Computed values

We ran DFT-PBEsol on L12 Zr₃Al and found that its site-resolved spin magnetic moment of Zr is 0.00 Bohr magnetons.